## ScInP2O8 (space group I-4m2)
r2SCAN results
mean Sc Bader volume: 8.2 Å³
mean In Bader volume: 10.4 Å³
mean P Bader volume: 2.7 Å³
mean O Bader volume: 13.1 Å³

## LaSrTeSe (space group R3m)
r²SCAN+rVV10 results
spectral width of the hyperbolic regime: 0.00 eV
mean interband ε″ (800–2500 nm): 4.3